Simulation summary

formula	symmetry	case	theory	remark	result
Au2MgGeS4	Pmn2_1, #31	-	r²SCAN	-	density ρ 5.703 g/cm3; mean distance to the closest neighbouring atom 2.284 Å; lattice parameter a 7.776 Å; unit-cell edge length b 7.201 Å; c lattice constant 6.439 Å; average of the 4 shortest interatomic distances from the Mg site 2.532 Å
SrIrO4	C2/c, #15	-	r²SCAN	-	shear modulus μ 30 GPa; Young's modulus (Y) 78 GPa
ZrNi2Cu3	P6/mmm, #191	-	PET-OMat-S (machine-learned potential)	-	Voigt–Reuss–Hill shear modulus 62.32 GPa; Hill Young's modulus E_H 164.0 GPa; elastic stiffness c11 239.5 GPa; elastic stiffness c12 114.1 GPa; elastic stiffness c13 97.13 GPa; elastic stiffness c33 243.2 GPa
LiZnSnSbO6	R3, #146	-	r²SCAN+rVV10, averaged at 300 K	-	average hole effective mass 3.55 m₀
MgGaF5	C222_1, #20	-	r²SCAN	signs depend on the cell's orientation	piezoelectric constant e14 -0.20 C/m2; piezoelectric constant e25 0.53 C/m2; piezoelectric constant e36 0.12 C/m2
NaLaPb2	P4/mmm, #123	-	r²SCAN	-	calculated E_gap 0.00 eV
La5Ir2Sn	I4/mcm	-	r²SCAN	-	mean Bader charge on lanthanum atoms 1.19 e; mean Bader charge on iridium atoms -2.02 e; mean Bader charge on tin atoms -1.92 e
Ca2AgSn2	C2/m, #12	119Sn Mössbauer spectrum	r²SCAN	-	site-averaged isomer shift δ_IS (CaSnO3 or SnO2 reference) 1.92 mm/s
Ba4MgRe2O12	R3m, #160	-	r²SCAN	-	energy above the convex hull 0.0 meV/atom; crystal binding energy relative to isolated atoms 5.75 eV atom⁻¹; density ρ 6.95 g/cm3; SOC-corrected formation energy -2.637 eV atom⁻¹
Ta4OTe9I4	C2/c, #15	-	r²SCAN+rVV10 shifted to the HSE06 gap	-	calculated absorption onset relative to the band gap 0.32 eV; direct absorption coefficient at 589 nm 11 per μm; ideal solar cell efficiency η (thickness L = 0.5 μm, direct absorption) 27.1 %
InBiO4	P2/c, #13	+3% equibiaxial strain in (001)	GGA-PBEsol	-	atomic volume 13.5 Å3/atom
Cu2Au8Ge	Immm, #71	-	r²SCAN	-	total DOS at the Fermi energy calculated with SOC 0.33 per eV per atom
CaF2(110) (Fm-3m) on a NaMgF3(001) (Pnma) substrate	-	-	r²SCAN+rVV10	-	ideal work of separation 0.763 J/m²; shortest interatomic distance across the interface 2.26 Å; interface dipole Δ -0.206 eV
TiIr	Cmmm	-	GGA-PBEsol	-	density of states within about 0.4 eV of the Fermi energy 0.768 states/eV per atom; Voigt–Reuss–Hill shear modulus 81.71 GPa; Hill Young's modulus E_H 220.7 GPa; isotropically averaged Drude plasma energy 4.669 eV; (ρλ)_avg over directions 9.755 10⁻¹⁶ Ω m²; Poisson's ratio (Voigt–Reuss–Hill average) 0.351
Pd7O8	Pm-3, #200	-	HSE06	-	calculated bandgap E_g for a single spin orientation 0.85 eV
CaBiBS4	C2/m, #12	2D sheet, layer count 1	PET-OMat-S+D3(BJ) (machine-learned potential)	-	energy of cleavage 0.44 J/m²
La3Si6N11	P4bm	(100) surface, ending in N over Si, from the bulk band edges	r²SCAN	-	VBM depth below vacuum 4.83 eV
InAlO	Pm, #6	-	r²SCAN	-	density ρ 5.43 g/cm3; energy relative to competing phases 70 meV/atom; crystal binding energy relative to isolated atoms 4.71 eV atom⁻¹; DOS at the Fermi level 0.20 per eV per atom
BaGa	R-3m	+3% uniaxial strain along [11-20], other dimensions held	r²SCAN	-	lowest optical phonon frequency at Γ (imaginary shown as negative) 17.05 cm-1
NaMg6GaO8	Fm-3m, #225	-	r²SCANh	-	calculated E_gap 6.18 eV
Mo2BC	Cmcm, #63	-	vdW-DF3-opt2	-	lattice parameter a 3.092 Å; unit-cell edge length b 17.445 Å; c lattice constant 3.061 Å
Pt3S8	R-3, #148	-	HSE06	-	calculated E_gap 0.00 eV
BaSrMgSbAs	Cmc21	at 300 K	r²SCAN+rVV10	-	phonon frequency below which 50% of the heat is carried 39 cm-1; phonon frequency below which 90% of the heat is carried 95 cm-1
RhSi	Pnma, #62	-	r²SCAN	-	mean coefficient of linear thermal expansion at 100 K 4.5 ppm/K; mean coefficient of linear thermal expansion at 200 K 7.6 ppm/K; mean coefficient of linear thermal expansion at room temperature 8.8 ppm/K; mean coefficient of linear thermal expansion at 400 K 9.3 ppm/K; mean coefficient of linear thermal expansion at 500 K 9.6 ppm/K; mean coefficient of linear thermal expansion at 700 K 9.9 ppm/K